We ran DFT-r2SCAN on Pd2Au3In in Fddd and found that its interband contribution to ε_2 at 0.5 eV is 43, its interband contribution to ε_2 at 0.75 eV is 27, its interband contribution to ε_2 at 1 eV is 12, its interband contribution to ε_2 at 1.25 eV is 7.4, its interband contribution to ε_2 at 1.5 eV is 7.7 and its interband contribution to ε_2 at 2 eV is 9.7.
When lanthanum palladium silver phosphide (La2Pd4AgP3) in P-4m2 is calculated with DFT-r2SCAN, the ΔH_f is -0.9 eV atom⁻¹.
When Ba2La2Ag2SeS5 in Cm is calculated with DFT-r2SCAN, the lowest optical phonon frequency at Γ (imaginary shown as negative) is 10.32 cm-1, the average high-frequency dielectric constant is 6.001 and the static refractive index n(0) averaged over directions is 2.450.
We ran DFT-r2SCAN on SrZnB2O5 in C2 and found that its ω_max is 1497 cm-1, its highest zone-center longitudinal optical phonon frequency is 1494 cm-1, its phonon band centre is 514 cm-1, its Θ_D from the first moment of the phonon DOS is 987 K, its width of the widest forbidden frequency range between phonon bands is 165 cm-1 and its zero-point energy is 95.7 meV per atom.
When hole carriers in potassium sodium tungsten oxide (KNa3WO5) in C2/m is calculated with r2SCAN+SOC (remark: The holes are so heavy that they may hop rather than move in bands, which the calculation assumes), the S (300 K, doping 1e+18 cm⁻³) is 767 uV/K, the S (300 K, doping 1e+19 cm⁻³) is 568 uV/K, the S (300 K, doping 1e+20 cm⁻³) is 370 uV/K and the S (300 K, doping 1e+21 cm⁻³) is 169 uV/K.
We ran DFT-PBEsol on ferroelectric LiTaO3 (at 5 gigapascals) (remark: without LO-TO splitting) and found that its ω_max(Γ) is 919 cm-1.
We ran r2SCAN shifted to the HSE06 gap on Pr3SbO7 in Cmcm and found that its refractive index n along [100] at λ = 589 nm is 2.02, its n (E ∥ b, λ = 589 nm) is 2.00 and its refractive index along the c axis at 589 nm is 2.02.
We ran mBEEF on tantalum niobium boride (Ta2NbB4) in Immm and found that its ΔH_f is -0.7 eV atom⁻¹.